First-principles data

- ordered Mg0.25Zn0.75O [Pmn21, #31]: r2SCAN+rVV10 density ρ 5.04 g cm⁻³, formation energy ΔEcp relative to the most competing phases 30 meV per atom, cohesive energy (E_coh) 4.26 eV/atom
- Ga7Sn3 [C2/m]: GGA-PBEsol density ρ 6.774 g cm⁻³, mean nearest-neighbor separation 2.918 Å, unit-cell edge length a 16.03 Å, b 4.483 Å, unit cell dimension c 6.209 Å, β (conventional cell) 112.0 deg
- LiBH4 [P42/n, #86]: r²SCAN density ρ 0.71 g cm⁻³, formation energy ΔEcp relative to the most competing phases 10 meV per atom, cohesive energy (E_coh) 3.21 eV/atom [expt.: LiBH4 (Pnma): density = 660 kg/m³ (298 K)]
- RbSnSb [P63mc, #186]: r²SCAN density ρ 4.60 g cm⁻³, formation energy ΔEcp relative to the most competing phases -30 meV per atom, cohesive energy (E_coh) 2.60 eV/atom
- LiGdBr [P-3m1, #164]: r2SCAN+rVV10 density ρ 4.82 g cm⁻³, formation energy ΔEcp relative to the most competing phases 288 meV per atom, cohesive energy (E_coh) 3.33 eV/atom, DOS(EF) 0.04 per eV per atom
- SiPS [Pnma]: r²SCAN density ρ 1.94 g cm⁻³, cohesive energy (E_coh) 4.06 eV/atom
- Nb6VAl [Pm-3, #200]: r²SCAN density ρ 7.637 g cm⁻³, mean nearest-neighbor separation 2.623 Å, unit-cell edge length a 5.170 Å, mean bond length between the V site and its 12 nearest neighbours 2.879 Å
- BiInSe [Pnma]: r2SCAN+rVV10 density ρ 7.27 g cm⁻³, formation energy ΔEcp relative to the most competing phases -17 meV per atom, cohesive energy (E_coh) 3.08 eV/atom
- BaCaB4C4 [P4/nbm]: r²SCAN density ρ 3.75 g cm⁻³, formation energy ΔEcp relative to the most competing phases 14 meV per atom, cohesive energy (E_coh) 6.30 eV/atom
- Bi2S3 [P63mc, #186]: r2SCAN+rVV10 density ρ 6.50 g cm⁻³, formation energy ΔEcp relative to the most competing phases 33 meV per atom, cohesive energy (E_coh) 3.29 eV/atom [expt.: Bi2S3 (Pnma): cohesive energy = 2.89 eV per atom (heats of formation); Bi2S3 (bismuthinite, Pnma): density = 6.78 g/cm³ (natural mineral)]
- TaV2In [Fm-3m]: r²SCAN density ρ 9.80 g cm⁻³, formation energy ΔEcp relative to the most competing phases 1 meV per atom, cohesive energy (E_coh) 5.04 eV/atom
- a-SiPCaYOx (Si:P:Ca:Y = 65:15:10:10): r2SCAN+rVV10 (remark: a learned potential made the glass) density ρ 2.64 g cm⁻³